DFT results

crystal  symmetry  method  result
Y2Rh2O7  Fd-3m  r2SCAN  C11 337 GPa; C12 145 GPa; C44 92.2 GPa
monoclinic Ba5 In2 Sr5  C2/m, No. 12  r2SCAN  C44 9.8 GPa; C55 7.2 GPa; C66 8.2 GPa; C15 0.1 GPa; C25 0.2 GPa; C35 -0.6 GPa
orthorhombic Fe1 H8 Mg2 Na2  Pbam, No. 55  r2SCAN  C11 74.4 GPa; C12 20.5 GPa; C13 14.7 GPa; C22 85.3 GPa; C23 28.6 GPa; C33 130 GPa
tetragonal Cu1 Pd1 Pt2  P4/mmm, No. 123  r2SCAN  C11 351 GPa; C12 135 GPa; C13 190 GPa; C33 259 GPa; C44 76.3 GPa; C66 28.3 GPa